First-principles data

We ran r2SCAN+rVV10 on melt-quenched amorphous As30Ge12S32Te26 (remark: a learned potential made the glass) and found that its ion-clamped dielectric constant is 10.0 and its static permittivity εs is 15.6. We ran r2SCAN+rVV10 on melt-quenched amorphous 93.6TiO2–6.4Al2O3 (mol%) (remark: a learned potential made the glass) and found that its ion-clamped dielectric constant is 5.30 and its static permittivity εs is 28.7.